When Si₃N (No. 182) is calculated with GGA-PBEsol, the unit cell volume is 97.14 Å³ and the number of atoms in the cell is 8. We ran PBE+D3(BJ) on 1T-SnSe₂ and found that its unit cell volume (Z = 1) is 76.79 Å³. When Sn₂Pt₃Pd₅Zr₈Ge₂Si₄ (No. 8) is calculated with r²SCAN, the unit cell volume is 941.5 Å³ and the number of formula units Z is 2. When BiSbSeTe₂ (No. 10) is calculated with LDA, the volume of the conventional unit cell (10 atoms) is 300.6 Å³ and the volume per atom is 30.06 Å³.